Calculated properties

CrWCN (P3m1, #156), (11-20) face, 5.6 Å film | PBEsol+DMFT | electronic heat capacity coefficient γ 8.216 mJ/(mol K²)
Ni<sub>2</sub>CuAl (P4/mmm, #123) | PBEsol+DMFT | electronic heat capacity coefficient γ 2.364 mJ/(mol K²)
Ru<sub>2</sub>Ni (Cmcm, #63), (001) face, 6.3 Å film | PBEsol+DMFT | electronic heat capacity coefficient γ 13.731 mJ/(mol K²)
MoRu<sub>2</sub>Al<sub>6</sub> (Fmmm, #69) | PBEsol+DMFT | electronic heat capacity coefficient γ 15.750 mJ/(mol K²)